When ZnPd2PtO6 (Cmmm) is calculated with r2SCAN meta-GGA, the average Bader volume of Zn is 9.5 Å^3, the average Bader volume of Pd is 11.5 Å^3, the average Bader volume of Pt is 16.4 Å^3 and the average Bader volume of O is 10.3 Å^3.

When Lu2ReC2 (Pnma) is calculated with r2SCAN meta-GGA, the occupied C 2p band center relative to the Fermi level is -3.63 eV.

We ran r2SCAN meta-GGA on Yb-124 (Ba2YbCu4O8) and found that its G is 49.7 GPa, its Young's modulus of elasticity is 131 GPa, its Poisson's ratio is 0.31, its theoretical density is 6.90 g/cm^3, its incompressibility K is 109 GPa and its elastic anisotropy index Aᵁ is 2.1.

We ran r2SCAN meta-GGA on PdAu2Sn4 (R-3m) and found that its Au–Sn nearest-neighbor distance is 2.75 Å, its Pd–Au nearest-neighbor distance is 2.76 Å and its Pd–Sn nearest-neighbor distance is 2.81 Å.

We ran r2SCAN+U on Cs2LiNiF6 (C2/m) and found that its Cs-site V_zz is 5.14 ×10²¹ V/m², its asymmetry parameter of the electric field gradient at Cs is 0.34, its magnitude of the Cs quadrupole coupling constant is 0.426 MHz, its highest NQR transition frequency for Cs is 0.090 MHz, its Li-site V_zz is 0.126 ×10²¹ V/m² and its asymmetry parameter of the electric field gradient at Li is 0.56.

We ran r2SCAN+rVV10 on Ta2Te3 (P21/m) and found that its DOS at E_F is 0.31 per eV per atom.

We ran r2SCAN meta-GGA on YInO3 (Pnma) and found that its electron Fröhlich coupling constant is 2.14, its e⁻ polaron binding energy is 117 meV, its conduction-band polaron mass is 0.59 m0, its valence-band Fröhlich constant is 4.04, its h⁺ polaron binding energy is 225 meV and its hole polaron effective mass is 3.7 m0.

We ran DFT (PBEsol) on LaCuOTe (P4/nmm) and found that its formation enthalpy is -1.9 eV per atom.

We ran r2SCAN+rVV10 on the TaC(100) (Fm-3m)/NbC(100) (Fm-3m) interface and found that its separation work is 3.81 J/m2, its minimum distance across the interface d_min is 2.22 Å and its work function difference (film minus the substrate) is -0.0837 eV.

When CaLa2ScBi4 (P2/m) is calculated with r2SCAN+rVV10, the ρλ product along the least favorable axis is 43.5 ×10⁻¹⁶ Ω m².

We ran r2SCAN+rVV10 on C8H2O3Cl2 (C2/c) and found that its Cl 3p electron count per atom (filled states) is 5.0 and its occupied Cl 3p band center relative to the valence band maximum is -2.66 eV.

When Hf2InN (P63/mmc) is calculated with r2SCAN meta-GGA, the K_0 is 156 GPa.

We ran r2SCAN meta-GGA on Ca2RhZn2 (Immm) and found that its interband ε_2 at 0.5 eV is 47, its interband ε_2 at 0.75 eV is 32, its interband ε_2 at 1 eV is 25, its interband ε_2 at 1.25 eV is 21, its interband ε_2 at 1.5 eV is 14 and its interband ε_2 at 2 eV is 14.

When VCrB (Pnma) is calculated with r2SCAN meta-GGA, the plasma energy is 3.36 eV, the root mean square (RMS) electron velocity on the Fermi surface is 3.16 ×10⁵ m/s, the bulk resistivity × electron mean free path is 14.6 ×10⁻¹⁶ Ω m², the minimum unscreened plasma frequency is 2.88 eV, the ħω_p (max) is 3.58 eV and the ρ × λ (best axis) is 13.2 ×10⁻¹⁶ Ω m².

We ran r2SCAN-L on a V_Ba^{0} center (6-fold site) in Ba2SrCr2O8 (R3m) (26-atom simulation cell, with respect to the elemental phases) (remark: doubtful: it includes the strain energy of another functional's geometry) and found that its energy of formation is 5.9 eV.

When Nb3VTe6 (P6_322) is calculated with r2SCAN+rVV10 (remark: metallic, and in good metals electrons carry most of the heat), the ratio of bulk to shear moduli (K/G) is 1.35, the v_l is 4.23 km s⁻¹, the transverse speed of sound is 2.58 km s⁻¹, the average acoustic velocity is 2.85 km s⁻¹, the Debye characteristic temperature is 291 K and the minimum lattice contribution to the thermal conductivity is 0.62 W m-1 K-1.